compound, symmetry, theory, remark, result
SrVPb₂, I4/mmm, PET-OMat-S (machine-learned potential), -, volume of the unit cell (16 atoms) 483.8 Å³
In₂AlGaTe₄, I4̄2m, GGA-PBEsol, -, unit cell volume 459.7 Å³; number of formula units Z 2; volume per atom 28.73 Å³
LaZnSiSb, Cmm2, r2SCAN+rVV10, -, unit cell volume (Z = 16) 1518 Å³
Sr₃N₂, C2/m, r²SCAN, -, unit cell volume 641.6 Å³; number of formula units Z 6
CaCrMnP₂, I4̄m2, r²SCAN, doubtful: it relaxed to a cell whose proportions differ from the given one's by over 8%, unit cell volume (Z = 2) 166.1 Å³
YC₂, Fmmm, GGA-PBEsol, -, unit cell volume 161.5 Å³; number of formula units Z 4
Hf₃Zr₃S₂Se₁₀, Cm, r2SCAN+D3(BJ), -, unit cell volume 895.8 Å³; number of atoms in the cell 36
Hf₃Zr₂N₄, C2/m, r²SCAN, -, unit cell volume (18 atoms) 235.9 Å³
KIn(TeO3)2, Pnma, GGA-PBE, -, unit cell volume (40 atoms) 698.8 Å³
RuRh₃, R3̄m, GGA-PBEsol, -, "cell volume V (hexagonal axes, 12 atoms) 161.5 Å³"
LaY₅P₆, C2/m, GGA-PBEsol, -, cell volume V 546.1 Å³; number of atoms in the cell 24; volume per atom 22.75 Å³
Y₂BiO₂, I4/mmm, r²SCAN, -, unit-cell volume (Z = 2) 201.9 Å³
CaSc₂Pt₃, P4/mmm, PET-OMat-S (machine-learned potential), -, cell volume V 115.6 Å³; number of atoms in the cell 6
Bi₅SbSe₂Te₇, Cm, PET-OMat-S+D3(BJ) (machine-learned potential), -, volume of the unit cell 963.2 Å³; number of atoms in the cell 30
K₄Bi₂O₅, Amm2, MACE-MPA-0 (machine-learned potential), -, unit cell volume 506.4 Å³; number of atoms in the cell 22; volume per atom 23.02 Å³
Y2WMoGe2C, Cm, r²SCAN, -, cell volume V (14 atoms) 253.6 Å³